{"compound": "fcc Pt(100) deposited on thortveitite-type In2Si2O7(110)", "method": "r2SCAN+rVV10", "remark": "this method failed a lab check: work of separation", "work of separation [J/m²]": 1.40}
{"compound": "rhombohedral Li4BaAs2", "space_group": "No. 166", "method": "evGW@r2SCAN", "calculated smallest direct gap [eV]": 2.078}
{"compound": "Sc3Rh2Zn", "space_group": "P4/mmm", "method": "r2SCAN", "bulk modulus [GPa]": 118}
{"compound": "monoclinic TiMn2Pd8", "space_group": "No. 12", "method": "r2SCAN", "elastic constant (C46) [GPa]": 4.1}
{"compound": "In2S3", "space_group": "I41/amd", "system": "Mg on In's site", "method": "r2SCAN, against HSE06's band edges", "defect's acceptor level, above the valence-band top [eV]": 0.93, "defect's deepest level, from the nearer band edge [eV]": 0.93}
{"compound": "Y5Ni2Al", "space_group": "I4/mcm", "method": "r2SCAN", "resistivity times mean free path along worst axis [×10⁻¹⁶ Ω m²]": 26.8, "spin polarisation of current [%]": -9}
{"compound": "tetragonal Ir2GaAl", "space_group": "No. 123", "method": "HSE06", "density of states within about 0.2 eV of the Fermi level [states/eV per atom]": 0.175, "mean Fermi velocity [10⁵ m/s]": 5.726}
{"compound": "L12 Ni3Cu", "system": "dilute Se dopant", "method": "r2SCAN", "remark": "it replaces Cu; with a chemical potential of 0.0 eV for the replaced atom", "heat of solution from its element [eV]": 0.25}
{"compound": "trigonal Ba3YFe2O9", "space_group": "No. 156", "method": "r2SCAN+U and HSE06", "electronic permittivity": 5.63, "ionic permittivity": 21.0, "refractive index": 2.37, "birefringence": 0.173, "reflectance below the gap": 0.166, "electronic polarisability [Å³ per formula unit]": 30.5}
{"compound": "trigonal CsZnBiBr6", "space_group": "No. 149", "method": "LDA", "elastic constant C33 [GPa]": 16.49, "elastic constant C44 [GPa]": 7.16, "Poisson's ratio (Hill average)": 0.367, "longitudinal speed of sound in a polycrystal [km/s]": 2.292, "transverse speed of sound in a polycrystal [km/s]": 1.050, "elastic Debye temperature [K]": 106.3}
{"compound": "ScZrPd3", "space_group": "C2/m", "method": "r2SCAN", "mean interband ε2 from 800 to 2500 nm": 32}
{"compound": "triclinic Li6Cl2IBr3", "space_group": "No. 1", "method": "PET-OMAD-S (machine-learned potential)", "volume [Å³/atom]": 24}
{"compound": "monoclinic La3CoNi", "space_group": "No. 12", "method": "r2SCAN", "hydrostatic bulk modulus [GPa]": 31.9}
{"compound": "tetragonal Rh2Pt(001) slab", "space_group": "No. 139", "system": "d_slab = 11.5 Å", "method": "PBEsol+DMFT", "largest lasting moment of a d shell in the paramagnet [μB]": 0.289, "largest instantaneous moment of a d shell [μB]": 1.336, "mass enhancement of the quasiparticles": 1.257}
{"compound": "orthorhombic CoPt", "space_group": "No. 51", "method": "HSE06", "remark": "not the ground state", "density of states within about 0.4 eV of the Fermi level [states/eV per atom]": 0.338, "largest spin moment on one atom [μB]": 2.461, "experimental value": "CoPt (CuAuI type, P4/mmm): ordered moment = 1.6 μB (for Co, ordered)"}
{"compound": "orthorhombic Y5MgIn6", "space_group": "No. 71", "method": "r2SCAN", "interband ε2 (0.5 eV)": 86, "interband ε2 (0.75 eV)": 48, "interband ε2 (1 eV)": 30, "interband ε2 (1.25 eV)": 24, "interband ε2 (1.5 eV)": 22, "interband ε2 (2 eV)": 21}
{"compound": "orthorhombic NbPd", "space_group": "No. 51", "method": "PBEsol", "transverse speed of sound in a polycrystal [km/s]": 2.573, "elastic Debye temperature [K]": 343.5}
{"compound": "Cs2Ga2As2O7", "space_group": "Imm2", "method": "r2SCAN", "mean electron effective mass [m_e]": 1.10}
{"compound": "orthorhombic Co3Ir", "space_group": "No. 65", "method": "r2SCAN", "shear modulus [GPa]": 111, "Young's modulus [GPa]": 285, "Poisson ratio": 0.28, "density [g/cm³]": 12.7, "hydrostatic bulk modulus [GPa]": 213, "universal anisotropy index": 1.1}
{"compound": "trigonal BaSrSF2", "space_group": "No. 156", "method": "r2SCAN+U, at the ground state's structure", "estimated depth of Ce³⁺'s 5d level below the conduction band [eV]": 0.31}
{"compound": "2H-molybdenum disulfide", "system": "Ni incorporated on the Mo sublattice, defect formation energy minimized over growth conditions", "method": "r2SCAN+rVV10 with HSE06 band edges", "remark": "The perfect crystal gains by a distortion that a defect or a carrier set off in another calculation, so it is probably unstable at 0 K, and these numbers are for the undistorted form", "formation energy with Fermi level in mid gap [eV]": 2.97}
{"compound": "chalcopyrite copper indium sulfide", "space_group": "No. 122", "method": "HSE06 + SOC", "undoped conductivity over relaxation time (900 K) [×10¹⁸ per Ω m s]": 0.0050}
{"compound": "monoclinic SnTaSe4", "space_group": "No. 12", "method": "MS-PBEl", "density of states within about 0.2 eV of the Fermi level [states/eV per atom]": 0.389}
{"compound": "rhombohedral Rh2S3 (rhodium(III) sulfide)", "space_group": "No. 167", "method": "r2SCAN", "electron Frohlich coupling": 0.049, "electron polaron binding [meV]": 2.0, "electron polaron mass [m_e]": 1.3, "hole Frohlich coupling": 0.032, "hole polaron binding [meV]": 1.3, "hole polaron mass [m_e]": 0.64}